compound, symmetry, case, method, result
orthorhombic iron diboride, Pnma, -, r²SCAN, rigidity modulus 255 GPa; Young's modulus 608 GPa; Poisson coefficient 0.19; mass density 6.06 g/cc; incompressibility K 325 GPa; universal elastic anisotropy index 0.08
BaMn2Sb2, I4/mmm, -, r2SCAN+rVV10, phonon free energy Fph(50 K) 21 meV atom⁻¹; phonon free energy Fph(100 K) 15 meV atom⁻¹; phonon free energy Fph(200 K) -12 meV atom⁻¹; phonon free energy Fph(298 K) -51 meV atom⁻¹; phonon free energy Fph(600 K) -212 meV atom⁻¹; phonon free energy Fph(1000 K) -487 meV atom⁻¹
trigonal Mg6Rh2Pt, P-3m1, "Cu on the Rh site (Cu_Rh), substituted fraction x = 1/8", GGA-PBEsol, D(E) averaged from about 0.4 eV below to about 0.4 eV above EF 0.367 states/eV per atom
(11-20) rhombohedral NiCu3Al3 surface, R3m, 6.7 Å slab, r²SCAN, γ_surf 1.50 J m-2
trigonal Cs6OTeS, P3m1, -, r²SCAN, ΔHf -1.19 eV atom⁻¹
(102) chalcopyrite copper aluminum diselenide surface, -, "CuAlSe2-terminated, with CuAlSe2 beneath, from the bulk band edges", HSE, surface IP 6.01 eV
LaTi3NbN5, Pmmn, -, r²SCAN, bulk modulus B0 237 GPa
monoclinic La2ZnPdO6, P21/c, evaluated at temperature T = 600 K, r²SCAN, cutoff frequency for 50% of the phonon heat transport 51 cm^-1; cutoff frequency for 90% of the phonon heat transport 189 cm^-1
monoclinic ordered Zr0.75Ti0.25O2, P21, -, HSE, computed VBM–CBM gap 4.03 eV
CdZnTe2(112) [zincblende (110)]/ZrS3(001), -, -, r2SCAN+rVV10 with HSE06 band edges, valence band offset ΔEv (positive if lower in ZrS3) 1.27 eV; conduction band offset ΔEc (positive if lower in ZrS3) 0.83 eV
tetragonal ordered Mg0.75Zn0.25O, P4/mmm, -, r²SCAN, specific heat c at T = 300 K 0.776 J/(g K)
monoclinic RbNaMnBr4, P21/m, -, r2SCAN+U+rVV10, hole effective mass along the b axis 0.51 m_e
LaPtSn3, Cmmm, "(131) surface, ending in PtSn3 over 2 La", r²SCAN, half the trace of the surface stress tensor (tensile positive) 0.2 N/m
KO2I, C2/c, -, HSE, strong-absorption edge at α = 10 × 10⁴ cm⁻¹ 3.517 eV; R(589 nm) 11.06 %; real part of the complex refractive index at 589 nm 1.997; absorption index k at 589 nm 0.000; real part of the complex refractive index at 193 nm 1.724; absorption index k at 193 nm 0.765
trigonal Rb2W3O9(TeO3), P31c, (10-10) face, r²SCAN, γ_surf 0.44 J m-2
cubic TiPdNi4, F-43m, -, EAM (force field), vL (polycrystal) 5.311 km s⁻¹; aggregate shear-wave velocity VS 2.769 km s⁻¹; elastic Debye temperature θD 395.2 K